First-principles data

According to HSE, PrMnGeO5 (P-1, triclinic) has a high-frequency dielectric constant of 4.09, a refraction index of 2.02, an optical anisotropy Δn of 0.186, a below-bandgap Fresnel reflectance of 0.114 and an electronic polarizability α_e of 12.2 Å³ per formula unit.